Computed values

r²SCAN+rVV10 run on Y₂C(10-14) (R-3m) grown on K₂MgH₄(001) (I4/mmm) (remark: this method failed a lab check: work of separation) finished: work of separation W_sep = 0.26 J m⁻²
r2SCAN run on V2CuGa (P4/mmm) finished: ρ × λ (worst axis) = 20.3 ×10⁻¹⁶ Ω m²